| crystal | space group | method | atomic volume [Å³/atom] |
|---|---|---|---|
| Ta3WNi4B4 | Pmn21 | r2SCAN | 10.7 |
| MgMnSn intermetallic | P4/nmm, no. 129 | r2SCAN | 21.2 |